orthorhombic Zn<sub>3</sub>CrN<sub>4</sub> [Pmn2<sub>1</sub>] / PET-OMAD, Reuss's bound at 300 K, on a structure that the potential relaxed and DFT didn't / Reuss bulk modulus at 300 K from a machine-learning interatomic potential 154.6 GPa